Calculated properties

Ba2Rh4BiSb3 [#115]
functional: r²SCAN
formation energy: -0.7 eV per atom

Sr3Al2N4 [#15]
functional: r²SCAN
formation energy: -1.2 eV per atom